Calculated properties

| formula | space group | theory | remark | total spin moment [μB per formula unit] |
|---|---|---|---|---|
| HoPdBi | F-43m | PBEsol+U | other calculations of this phase find no net moment | 3.43 |
| MnFeCo3Pt3 | P4mm, No. 99 | DFT (LDA) | another spin order may be lower | 10.36 |
| CaMgScF7 | Imma, No. 74 | DFT-r2SCAN | - | 0.00 |
| CePd2Sn3 | Pbcm, No. 57 | DFT-r2SCAN | the magnetic order is undecided | 0.00 |
| MnAlSi | P4/nmm, No. 129 | TASK | - | 2.32 |
| MoSe2 | P31m, No. 157 | r2SCAN+rVV10 | - | 0.00 |
| NaRh2GaAs | I4mm | r2SCAN+rVV10 | - | 0.00 |
| IrAsSe | P2_13, No. 198 | r2SCANh | - | 0.00 |
| KPdRhF6 | P4mm, No. 99 | DFT-HSE06 | - | 0.12 |
| La3NiAs5 | P63/mcm | DFT-r2SCAN | - | 0.00 |
| CrCu2ZnGa2 | P4/mmm | DFT-r2SCAN | - | 0.00 |
| Mg28Cd2ZnGeO32 | I4/mmm, No. 139 | r2SCANh | - | 0.00 |
| BiIn2GaO5 | P-6m2, No. 187 | DFT-r2SCAN | - | 0.00 |
| Ag2CdO4 | I4_1/a, No. 88 | DFT-r2SCAN | - | 0.00 |
| FeCo2 | P-1, No. 2 | DFT-r2SCAN | - | 6.6 |
| Hg2GeSiAs4 | I-4, No. 82 | r2SCAN+rVV10 | - | 0.00 |